Calculated properties

Al4CdSb4Se (R3m, rhombohedral); GGA-PBEsol; cell volume V (hexagonal axes, 30 atoms): 872.7 Å³
spinel cadmium chromium sulfide; rVV10; volume of the unit cell: 1111 Å³; number of formula units Z: 8
MoW4Nb (Amm2, orthorhombic); PET-OMAD-S (machine-learned potential); unit cell volume: 190.9 Å³; number of formula units Z: 2
SnPb2Mg2S5 (R3m, rhombohedral); vdW-DF-C09; volume of the unit cell (hexagonal axes, Z = 3): 676.7 Å³